DFT results

At the HSE06, with r²SCAN's spin-orbit correction level, ZnTe in F-43m shows a computed absorber band gap in the cell of 2.05 eV. Experimentally, it has a band gap of 2.26 eV (cubic, 300 K).
At the r²SCAN+rVV10 level, C$_5$H$_8$O$_3$S in P-1 shows a ΔE(VB1–VB2) of 0.01 eV.